[r²SCAN+rVV10] Br3 Re1 in #166: isochoric heat capacity (50 K) = 36.8 J/(mol K), isochoric heat capacity (100 K) = 69.2 J/(mol K), isochoric heat capacity (200 K) = 89.6 J/(mol K), isochoric heat capacity (298 K) = 94.8 J/(mol K), isochoric heat capacity (600 K) = 98.4 J/(mol K), isochoric heat capacity (1000 K) = 99.2 J/(mol K)
[PET-MAD, harmonic, at constant volume, on a structure that the potential relaxed and DFT didn't] Ca2 Rh1 Si1 in #26: harmonic heat capacity at 298 K by a learned potential = 93.6 J/(mol K)
[r²SCAN+rVV10] Ba5AlAt5 in C2/m: energy above hull = 26 meV/atom, states at Fermi level = 0.18 per eV per atom, unenhanced Sommerfeld coefficient = 4.8 mJ/(mol K²), density = 5.30 g/cm³, formation energy with spin-orbit coupling = -1.185 eV/atom
[PBEsol+DMFT] Hf2 N4 Nb1 Zr1 in #156: electronic heat capacity coefficient γ = 7.512 mJ/(mol K²)
[r²SCAN+rVV10] chalcostibite CuSbS2: isochoric heat capacity (50 K) = 32.0 J/(mol K), isochoric heat capacity (100 K) = 60.0 J/(mol K), isochoric heat capacity (200 K) = 84.8 J/(mol K), isochoric heat capacity (298 K) = 92.4 J/(mol K), isochoric heat capacity (600 K) = 98.0 J/(mol K), isochoric heat capacity (1000 K) = 99.2 J/(mol K)
[r²SCAN] Co1 La8 Pt2 in #12: energy above hull = 50 meV/atom, cohesive energy = 4.80 eV/atom, states at Fermi level = 0.87 per eV per atom, unenhanced Sommerfeld coefficient = 22.7 mJ/(mol K²), density = 7.34 g/cm³, formation energy with spin-orbit coupling = -0.473 eV/atom
[r²SCAN] As1 Hf4 Ni2 P1 in #6: energy above hull = 3 meV/atom, cohesive energy = 6.07 eV/atom, states at Fermi level = 0.52 per eV per atom, unenhanced Sommerfeld coefficient = 9.84 mJ/(mol K²), density = 11.75 g/cm³, formation energy with spin-orbit coupling = -0.948 eV/atom
[PBEsol+DMFT] Mg2RhNiSb2 in Ibam, (010) surface, 6.2 Å film: electronic heat capacity coefficient γ = 18.726 mJ/(mol K²)